Computed values

formula & symmetry & method & energy of formation [eV per atom] \\
\hline
hexagonal Ac1 Na1 Te2 & P6$_{3}$/mmc & r2SCAN meta-GGA & -1.64 \\